Formula & Space group & Theory & Cell volume per atom [Å³ per atom] \\
\hline
monoclinic Nb2OF8 & P2/c & r²SCAN+rVV10 & 14.2 \\
tetragonal Ca2Pt3InGa4 & P-4m2 & r2SCAN & 19.6 \\